{"compound": "TiRuGe", "space_group": "Ima2", "method": "HSE06 + spin-orbit coupling", "intrinsic S at T = 300 K (DOS scattering model) [uV/K]": 2, "intrinsic S at T = 600 K (DOS scattering model) [uV/K]": 4, "intrinsic S at T = 900 K (DOS scattering model) [uV/K]": -5}
{"compound": "Ag2Cl6Te", "space_group": "R-3, No. 148", "method": "rVV10", "enthalpy of formation [eV/atom]": -0.70}
{"compound": "FeNiO8P2", "space_group": "R3, No. 146", "method": "r2SCAN+U", "mh* (ab plane) [m_0]": 12}
{"compound": "I4/mmm SrGa4(101)/I-42d magnesium germanium arsenide (110) junction, fit 2", "method": "r2SCAN+rVV10", "remark": "this method failed a lab check: work of separation", "ideal work of separation (W_sep) [J m-2]": 1.32}
{"compound": "GeMgN2", "space_group": "Cm, No. 8", "system": "Li_{Mg}, site at 0.25 0 0.75, multiplicity 2, Wyckoff letter a", "method": "HSE", "remark": "further charges may be stable", "trap level Et − Ev (0/1-) [eV]": 0.66, "trap depth Ec − Et (0/1-) [eV]": 2.10}
{"compound": "Co8Ge3Mn4P", "space_group": "Pm-3m, No. 221", "method": "r²SCAN", "largest site-resolved magnetic moment [Bohr magnetons]": 3.34, "magnetisation μ0M [T]": 1.35, "absolute DOS spin polarization at EF [%]": 99, "ferromagnetic stabilization energy relative to the lowest competing magnetic order [meV per magnetic atom]": 107}
{"compound": "C16H15ClN2O6", "space_group": "P-1, No. 2", "method": "r2SCAN+rVV10", "calculated bandgap energy [eV]": 1.62}
{"compound": "Cs2TeO4", "space_group": "I4/mmm", "method": "mBEEF", "calculated bandgap energy [eV]": 1.39}